We ran GGA-PBEsol on tetragonal ordered Mg<sub>0.5</sub>Cd<sub>0.5</sub>S [P-4m2] and found that its average volume per atom is 24 Å³/atom. When rhombohedral LaMgCu<sub>2</sub> [R-3m] is calculated with r²SCAN, the average volume per atom is 21 Å³/atom. We ran r²SCAN on monoclinic CaTlSbBr<sub>2</sub>Cl<sub>4</sub> [C2] and found that its average volume per atom is 34 Å³/atom. When C22H28CoN2O10 [P-1] is calculated with r2SCAN+rVV10, the average volume per atom is 9 Å³/atom. We ran vdW-DF2 on cubic BaSrGe [F-43m] and found that its average volume per atom is 43 Å³/atom. When In2Ga2SbN5 [R3m] is calculated with r²SCAN, the average volume per atom is 14 Å³/atom. When orthorhombic TiO(CO<sub>3</sub>) [P2<sub>1</sub>2<sub>1</sub>2<sub>1</sub>] is calculated with r2SCAN+rVV10, the average volume per atom is 11 Å³/atom. When orthorhombic Si<sub>2</sub>CGe [Pmc2<sub>1</sub>] (-0.5% biaxial strain in the (100) plane) is calculated with AM05, the average volume per atom is 15 Å³/atom. When InAg2Sb [P4/mmm] is calculated with r²SCAN, the average volume per atom is 24 Å³/atom. We ran r²SCAN on trigonal SrMg<sub>5</sub>Bi<sub>4</sub> [P-3m1] and found that its average volume per atom is 30 Å³/atom. We ran HSE on tetragonal WRu<sub>3</sub>In<sub>2</sub> [P4/mmm] and found that its average volume per atom is 16 Å³/atom. When orthorhombic TiNb<sub>5</sub>Ga<sub>2</sub>C<sub>2</sub> [Amm2] is calculated with MACE-MPA-0 (machine-learned potential), the average volume per atom is 15 Å³/atom. When Y3ScPt4Ag4 [Cm] (+1.2% uniaxial strain along [100]) is calculated with PET-MAD-S 1.6 (machine-learned potential), the average volume per atom is 20 Å³/atom. When hexagonal Ti<sub>4</sub>CuGaC<sub>2</sub> [P-6m2] is calculated with r²SCAN, the average volume per atom is 13 Å³/atom. We ran r²SCAN on monoclinic Ba<sub>6</sub>BiSb<sub>2</sub>Br<sub>3</sub> [C2/m] and found that its average volume per atom is 43 Å³/atom. We ran r2SCAN+rVV10 on trigonal ZrSnS<sub>4</sub> [P-3m1] and found that its average volume per atom is 23 Å³/atom.